Calculated properties

Q: What does r²SCAN give for ZrScTi2Ni8Ga4 (I4/mmm)?
A: The unit cell volume is 418.3 Å³ and the number of atoms in the cell is 32.

Q: What does r2SCAN+rVV10 give for Sr5AuBi3 (P63/mcm)?
A: The unit cell volume (Z = 2) is 620.6 Å³ and the volume per atom is 34.48 Å³.

Task: estimate the r²SCAN result for V12CoAl3 (Pmmm).
Answer: unit cell volume 212.3 Å³ and number of atoms in the cell 16

Task: estimate the r²SCAN result for Al(NO3)3 (P-3c1).
Answer: cell volume V (Z = 2) 365.0 Å³

Q: What does r²SCAN give for Ca2Nb2O7 (P21)?
A: The volume of the conventional unit cell is 559.7 Å³ and the number of atoms in the cell is 44.

Task: estimate the PBEsol result for PtPd4Cu3 (Pmmm).
Answer: volume of the conventional unit cell 108.1 Å³, number of formula units Z 1 and volume per atom 13.52 Å³

Q: What does r²SCAN give for Li10Ir4Ga5 (R-3m)?
A: The unit cell volume (hexagonal axes) is 767.8 Å³ and the number of atoms in the cell is 57.

Task: estimate the SevenNet-0 (machine-learned potential) result for Nb4CN3 (P-3m1).
Answer: unit cell volume 90.94 Å³, number of atoms in the cell 8 and volume per atom 11.37 Å³

Task: estimate the MS2 result for CuBe5 (F-43m).
Answer: unit-cell volume (Z = 4) 201.4 Å³

Task: estimate the r2SCAN+rVV10 result for Th2Ni2In (P4/mbm).
Answer: unit cell volume (10 atoms) 213.0 Å³ and volume per atom 21.30 Å³

Q: What does HSE06 give for Cu3Ir4Pb2 (P-3m1)?
A: The unit-cell volume is 138.1 Å³ and the number of formula units Z is 1.

Task: estimate the PBEsol result for TiHfCr (Imma).
Answer: volume of the conventional unit cell 192.6 Å³, number of formula units Z 4 and volume per atom 16.05 Å³